First-principles data

Q: What does r2SCAN give for TcCuAl2 [Fm-3m, #225]?
A: The unit cell volume (Z = 4) is 212.3 Å³.

Q: What does r2SCAN+rVV10 give for K3InP2 [Ibam, #72]?
A: The unit cell volume (24 atoms) is 739.2 Å³ and the volume per atom is 30.80 Å³.

Task: estimate the LDA result for AgLiTe [Pnma].
Answer: unit cell volume (Z = 4) 245.1 Å³

Task: estimate the PBE+D3 result for lacunar spinel GaNb4S8.
Answer: unit cell volume (52 atoms) 977.1 Å³ and volume per atom 18.79 Å³

Task: estimate the PET-MAD-S 1.6 (machine-learned potential) result for HfZrSi2O8 [I-4m2, #119].
Answer: unit cell volume (24 atoms) 260.8 Å³ and volume per atom 10.87 Å³

Task: estimate the PBEsol result for SrAg2S2 [I4/mmm] (remark: doubtful: it relaxed to a cell whose proportions differ from the given one's by over 8%).
Answer: unit cell volume (10 atoms) 204.8 Å³

Task: estimate the LDA result for Al2NP [P3m1, #156].
Answer: unit cell volume 58.33 Å³, number of formula units Z 1 and volume per atom 14.58 Å³

Q: What does MACE-MPA-0 (machine-learned potential) give for TiCr2NbO8 [C222, #21]?
A: The unit cell volume is 288.1 Å³ and the number of atoms in the cell is 24.

Task: estimate the r2SCAN+U result for Ba2CrO4 [C2/m, #12].
Answer: unit cell volume (28 atoms) 480.2 Å³ and volume per atom 17.15 Å³

Q: What does PBE0 give for spinel Sn3N4 [Fd-3m]?
A: The unit cell volume is 728.0 Å³ and the number of formula units Z is 8.

Task: estimate the r2SCAN result for Y2Ag7O2Br7Cl2 [P4/nmm, #129].
Answer: unit cell volume (40 atoms) 884.0 Å³

Task: estimate the SevenNet-l3i5 (machine-learned potential) result for NiPdGe [P-62m, #189].
Answer: unit cell volume (Z = 3) 124.7 Å³ and volume per atom 13.86 Å³

Q: What does MACE-MPA-0 (machine-learned potential) give for In5AlAs2Sb4 [P3m1]?
A: The unit cell volume (Z = 1) is 394.5 Å³.

Task: estimate the LDA result for ReAlSi [Cmcm].
Answer: unit cell volume 158.0 Å³ and number of formula units Z 4

Task: estimate the PW91 result for MgZnO2 [C2].
Answer: unit cell volume 295.9 Å³ and number of formula units Z 6

Task: estimate the r2SCAN result for ErCoGe [Pnma, #62].
Answer: unit cell volume 206.4 Å³ and number of formula units Z 4

Q: What does PBEsol give for niobium mononitride (NbN) [R-3m, #166]?
A: The unit cell volume (hexagonal axes) is 188.6 Å³, the number of atoms in the cell is 18 and the volume per atom is 10.48 Å³.

Task: estimate the SevenNet-0 (machine-learned potential) result for HZO (HfZrO4) [Pc, #7].
Answer: unit cell volume (12 atoms) 143.0 Å³

Task: estimate the PBEsol result for Sn3Ge3Se3TeS2 [Amm2, #38].
Answer: unit cell volume 577.5 Å³ and number of atoms in the cell 24

Q: What does WC give for tin (Sn) [Imma, #74]?
A: The unit cell volume (4 atoms) is 107.2 Å³.

Task: estimate the PET-OMat-S (machine-learned potential) result for LiMnPO4 [Pnma] (remark: not the ground state).
Answer: unit cell volume 312.3 Å³ and number of formula units Z 4

Q: What does r2SCAN+rVV10 give for Rb2Be2O3 [C2/c]?
A: The unit cell volume is 484.1 Å³ and the number of formula units Z is 4.

Q: What does r2SCAN+U give for AlMoO(PO4)2 [P4/ncc, #130]?
A: The unit cell volume (Z = 4) is 676.0 Å³ and the volume per atom is 13.00 Å³.

Q: What does PBE give for LaGeSi [I-4m2, #119]?
A: The unit cell volume is 277.2 Å³, the number of atoms in the cell is 12 and the volume per atom is 23.10 Å³.